Cs4TlVP4 (I222) was studied in SevenNet-0 (machine-learned potential), where its unit cell volume (20 atoms) equals 744.2 Å³. Within r2SCAN+rVV10, CoPSe (Pbca) is found to have a cell volume (24 atoms) of 349.7 Å³. KCaSiO3(OH) (P21) was studied in r²SCAN, where its unit cell volume (16 atoms) equals 202.7 Å³. Within PET-OMat-S (machine-learned potential), Ti2SiGe (Pmc21) is found to have a unit cell volume of 124.5 Å³ and a number of formula units Z of 2.